Crystal & Space group & System & Functional & Remark & Result & measured \\
\hline
CaLa3Te4 & Cmmm & - & r2SCAN & - & density of states N(E) averaged over approximately EF ± 0.2 eV 0.571 states/eV per atom & - \\
non-crystalline Si0.72Ta0.14Y0.14OxNy (N/(N+O) = 0.22) & - & - & a learned potential & - & mass density ρm 3.686 g/cm^3; atom density 72.276 atoms/nm³; mean coordination number (CN) of cations 4.476 & - \\
Be2Ge2As3P & C2 & - & HSE06 with spin–orbit coupling & - & largest principal value of the undoped σ/τ tensor at 600 K 3e-05 ×10¹⁸ per Ω m s; largest principal value of the undoped σ/τ tensor at 900 K 0.0035 ×10¹⁸ per Ω m s; second-largest eigenvalue of the σ/τ tensor at zero doping and 600 K 2.5e-05 ×10¹⁸ per Ω m s; second-largest eigenvalue of the σ/τ tensor at zero doping and 900 K 0.0030 ×10¹⁸ per Ω m s; intrinsic conductivity per relaxation time σ/τ at 600 K along the least conductive axis 1.5e-05 ×10¹⁸ per Ω m s; intrinsic conductivity per relaxation time σ/τ at 900 K along the least conductive axis 0.0019 ×10¹⁸ per Ω m s & - \\
Ni0.125Cu0.875WO4 & P2/c & random solid solution & r2SCAN+U & The cell didn't keep the structure that is given, since it was strained by 6%, so its values are those of a distorted form & heat of mixing 5.0 meV atom⁻¹; regular-solution coefficient of the mixing energy 0.275 eV per shared site; D_calc 7.81 g/cm^3 & - \\
Mg2GeBi & R3m & - & r2SCAN+rVV10 & - & unscreened Drude plasma energy 4.44 eV; smallest eigenvalue of the unscreened plasma frequency tensor 4.05 eV; lowest plasmon energy ħω_pl 14.00 eV; solar absorptance of an opaque sample 52 %; spectral width of the indefinite-permittivity range 0.04 eV & - \\
Pb2ZrTiO6 & R3m & O vacancy, site 9b at 0.17 0.83 0.29 & r2SCAN with HSE06 band edges & further charges may be stable & ε(0/+2) − Ev 2.82 eV; Ec − ε(0/+2) 1.06 eV & - \\
BaIn2Ge2 & P-3m1 & - & r2SCAN & - & D_calc 5.97 g/cm^3; formation energy with respect to competing phases 0 meV atom⁻¹; cohesive energy 3.36 eV/atom; total density of states (TDOS) at EF 0.07 per eV per atom & - \\
SrYAgSSe2 & Cmcm & - & HSE06 & - & calculated band-gap energy 2.35 eV & - \\
HgMnTe2 & R3m & - & r2SCAN+rVV10 & - & electric field gradient Vzz at Mn 0.07 ×10²¹ V/m²; asymmetry parameter of the electric field gradient at Mn 0.00 & - \\
orthorhombic AlGaN2(100) [wurtzite (11-20)] with a M'-GdTaO4(001) overlayer & - & - & r2SCAN+rVV10 & - & work per unit area to separate the interface into two free surfaces 3.16 J/m²; shortest nearest-neighbor distance across the interface 1.78 Å; interfacial dipole 0.594 eV & - \\
Ca2Pt3ZnGa4 & P-4m2 & - & r2SCAN & - & calcium 3d density of states at the Fermi energy per eV per calcium atom 0.40; platinum 5d density of states at the Fermi energy per eV per platinum atom 0.29; zinc 3d density of states at the Fermi energy per eV per zinc atom 0.015; gallium 4s density of states at the Fermi energy per eV per gallium atom 0.058; gallium 4p density of states at the Fermi energy per eV per gallium atom 0.52 & - \\
K2Pd2US4 & C2/m & - & r2SCAN & - & density of states at the Fermi energy including spin-orbit interaction 0.29 per eV per atom & - \\
X2-Y2SiO5 & - & Si_i, at the chemical potential limit most favorable to the defect & r2SCAN with HSE06 band edges & - & formation energy E_f of the defect with charge +4 for a Fermi level at the top of the valence band -10.62 eV; formation energy E_f of the defect with charge +3 for a Fermi level at the top of the valence band -6.94 eV; formation energy E_f of the defect with charge +2 for a Fermi level at the top of the valence band -4.47 eV; formation energy E_f of the defect with charge +1 for a Fermi level at the top of the valence band 0.50 eV; formation energy E_f of the defect with charge 0 for a Fermi level at the top of the valence band 4.45 eV; formation energy E_f of the defect with charge -1 for a Fermi level at the top of the valence band 9.91 eV & - \\
PtSeS on HfSeS & - & - & r2SCAN+rVV10 & - & interlayer binding energy per unit area 14.3 meV/Å^2; d_interlayer 3.29 Å; interfacial dipole 0.0371 eV & - \\
GdMnO3 & Pnma & - & PBE0 & - & Debye temperature (ΘD) 479 K & Debye temperature = 474 K (calorimetric, approximate, from low-temperature specific heat) \\
La4SbAsS2 & P2/m & - & r2SCAN+rVV10 & - & sulfur 3p density of states at the Fermi energy per eV per sulfur atom 0.048 & - \\